[PBEsol+DMFT] tetragonal AlNi7 (I4/mmm, no. 139), (100)-oriented surface, 3.5 Å film: Sommerfeld coefficient = 262.16 mJ/(mol K²)